At the PBEsol+SOC level, Zr2GaB (R-3m) shows a unit cell volume (hexagonal axes, 12 atoms) of 206.2 Å³ and a volume per atom of 17.19 Å³.
At the GGA-PBEsol level, Bi2AlS4I (C2/m) shows a conventional cell volume of 406.1 Å³, a number of formula units Z of 2 and a volume per atom of 25.38 Å³.
According to GGA-PBEsol, Ta2Nb5 (R-3m) has a volume of the conventional unit cell (hexagonal axes, Z = 3) of 369.1 Å³.
At the MACE-MPA-0 (machine-learned potential) level, cubic CdTe shows a volume of the conventional unit cell (8 atoms) of 294.6 Å³ and a volume per atom of 36.82 Å³.
At the GGA-PBEsol level, CuAlF6 (R-3) shows a cell volume (hexagonal axes) of 260.9 Å³ and a number of atoms in the cell of 24.
According to PET-MAD-S 1.6 (machine-learned potential), AlN (F-43m) has a volume of the unit cell (Z = 4) of 83.51 Å³.
According to r2SCAN+rVV10, Ta5VRu2 (I4/mmm) has a unit-cell volume (16 atoms) of 256.0 Å³.
At the r²SCAN level, YAu3O6 (P21/c) shows a unit cell volume (40 atoms) of 524.4 Å³.
At the GGA-PBEsol level, Mn3Cr5Fe3Si5 (R3m) (remark: doubtful) shows a unit cell volume (hexagonal axes, 48 atoms) of 529.9 Å³.
According to PET-OMAD-S (machine-learned potential), MgPd6Au (P4/mmm) has a cell volume of 120.0 Å³ and a number of formula units Z of 1.
According to r²SCAN, Cd2Zn3 (P-3m1) has a volume of the unit cell (5 atoms) of 95.69 Å³.
At the PBE+D3(BJ) level, Sn4S5Te3 (Pm) shows a conventional cell volume of 308.1 Å³ and a number of formula units Z of 1.
According to r²SCAN, Li4Si (P-3m1) has a unit cell volume (Z = 1) of 95.45 Å³ and a volume per atom of 19.09 Å³.
At the r²SCAN level, Lu2Y2Ge3 (I213) shows a unit cell volume of 663.0 Å³ and a number of atoms in the cell of 28.
According to CHGNet 0.3.0+D3(BJ) (machine-learned potential), Mo3Se4Te2 (P3m1) has a cell volume of 193.5 Å³ and a number of atoms in the cell of 9.
At the r2SCAN+D3(BJ) level, NbN2F4 (P-1) shows a volume of the unit cell (Z = 1) of 116.1 Å³ and a volume per atom of 16.59 Å³.
According to GGA-PBEsol, MoPtAl2 (P4/mmm) has a unit cell volume of 57.78 Å³ and a number of atoms in the cell of 4.
According to GGA-PBEsol, ZrCoSi (Pnma) has a cell volume (12 atoms) of 172.4 Å³.
According to PET-MAD-S 1.6+D3(BJ) (machine-learned potential), tetradymite-type Bi2Te2Se has a conventional cell volume (hexagonal axes, 15 atoms) of 488.9 Å³.
According to EAM (force field), MgCu3 (Pmmn) (remark: doubtful: it relaxed to a cell whose proportions differ from the given one's by over 8%) has a unit-cell volume (Z = 2) of 119.4 Å³ and a volume per atom of 14.92 Å³.
At the EAM (force field) level, TaPt3 (Pm-3m) shows a unit-cell volume of 63.38 Å³ and a number of formula units Z of 1.
According to r2SCAN+rVV10, HgCd2Te3 (P3m1) has a cell volume of 207.8 Å³ and a number of formula units Z of 1.
At the rVV10 level, ZrSe2 (R-3m) shows a volume of the unit cell (hexagonal axes, Z = 9) of 710.0 Å³.
According to PET-OMat-S (machine-learned potential), ScGaN2 (P3m1) has a cell volume V of 52.92 Å³ and a number of formula units Z of 1.
According to LAK, Mo6AlSn (Pm-3) has a volume of the conventional unit cell of 132.0 Å³ and a number of formula units Z of 1.
According to r²SCAN, zinc-blende SiGe (F-43m) has a volume of the unit cell of 170.6 Å³, a number of formula units Z of 4 and a volume per atom of 21.32 Å³.
According to HSE12, Y2AgF8 (C2/m) has a unit cell volume of 323.7 Å³, a number of atoms in the cell of 22 and a volume per atom of 14.71 Å³.
According to SCAN, Mn3Sn2S2 (R-3m) (remark: doubtful: it relaxed to a cell whose proportions differ from the given one's by over 8%) has a conventional cell volume (hexagonal axes) of 397.4 Å³ and a number of atoms in the cell of 21.
According to SevenNet-l3i5 (machine-learned potential), fcc Co has a cell volume V (4 atoms) of 43.76 Å³ and a volume per atom of 10.94 Å³.
According to GGA-PBE, PtNi3 (Cmmm) has a unit cell volume of 98.30 Å³ and a number of atoms in the cell of 8.
At the HSE level, Mg2Zn3Se5 (C2) shows a unit cell volume (20 atoms) of 488.2 Å³.
According to r²SCAN, Mg2Cd2Zn3HgTe8 (Cm) has a unit cell volume of 1033 Å³ and a number of atoms in the cell of 32.